BiCTi₂ (Pmmn) was studied in r2SCAN+rVV10, where its convex hull distance ΔE_hull equals 0.0 meV per atom, its atomisation energy per atom equals 5.71 eV atom⁻¹, its electronic density of states at the Fermi level N(E_F) equals 0.36 per eV per atom, its bare linear specific-heat coefficient γ_b equals 3.36 mJ/(mol K²), its density equals 7.47 g/cc and its formation energy with SOC equals -0.678 eV atom⁻¹.
GeScSi (Cmcm) was studied in r2SCAN, harmonic, where its lattice vibrational entropy (r2SCAN, T = 298 K) equals 84.3 J/(mol K), its highest Γ-point phonon frequency without LO-TO splitting (r2SCAN) equals 435 1/cm, its largest imaginary phonon frequency (r2SCAN, given as negative, 0 if none) equals 0 1/cm, its lowest zone-centre optical mode frequency calculated with r2SCAN (negative if imaginary) equals 103 1/cm, its mean vibrational frequency from the r²SCAN functional equals 211 1/cm and its DFT-r2SCAN zero point energy equals 39.2 meV per atom.
CoCu₂Se₄ (Imma) was studied in r2SCAN meta-GGA, where its convex hull distance ΔE_hull equals 49 meV per atom, its atomisation energy per atom equals 3.45 eV atom⁻¹, its electronic density of states at the Fermi level N(E_F) equals 0.60 per eV per atom, its bare linear specific-heat coefficient γ_b equals 9.87 mJ/(mol K²) and its density equals 6.46 g/cc.
Within r2SCAN meta-GGA, GeMnRuTi (I-4m2) is found to have a convex hull distance ΔE_hull of 150 meV per atom, an atomisation energy per atom of 4.97 eV atom⁻¹, an electronic density of states at the Fermi level N(E_F) of 0.29 per eV per atom, a bare linear specific-heat coefficient γ_b of 2.76 mJ/(mol K²) and a density of 8.18 g/cc.